{"compound": "Si-I", "system": "carbon-chromium pair (C_{Si}–Cr_{i})", "method": "HSE06", "total magnetic moment in charge state +1 [Bohr magnetons]": 5, "total magnetic moment in charge state 0 [Bohr magnetons]": 4}
{"compound": "4H-SiC", "system": "boron-germanium pair (B_{Si}–Ge_{Si})", "method": "HSE06", "total magnetic moment in charge state 0 [Bohr magnetons]": 1, "total magnetic moment in charge state -1 [Bohr magnetons]": 0}
{"compound": "wurtzite GaN", "space_group": "P63mc", "system": "Al on Ga's site next to a vacancy of Ga", "method": "HSE06", "remark": "another spin is within 0.1 eV", "total magnetic moment in charge state +1 [Bohr magnetons]": 0, "total magnetic moment in charge state 0 [Bohr magnetons]": 3}
{"compound": "2H-AlN", "system": "silicon-vacancy pair (Si_{Al}–v_{Al})", "method": "HSE06", "total magnetic moment in charge state 0 [Bohr magnetons]": 2, "total magnetic moment in charge state -1 [Bohr magnetons]": 1, "total magnetic moment in charge state -2 [Bohr magnetons]": 0}